PBEsol run on trigonal Sr2Zn3 [P-3m1] finished: unit-cell volume = 143.3 Å³, number of formula units Z = 1, volume per atom = 28.66 Å³
r2SCAN run on rhombohedral KPtF6 [R-3m] finished: volume of the unit cell (hexagonal axes, 24 atoms) = 355.2 Å³, volume per atom = 14.80 Å³
EAM (force field) run on β-Co finished: volume of the unit cell = 44.69 Å³, number of atoms in the cell = 4, volume per atom = 11.17 Å³
PET-OMAD-S (machine-learned potential) run on orthorhombic IrCu3Al8 [C222] finished: unit cell volume (Z = 2) = 354.2 Å³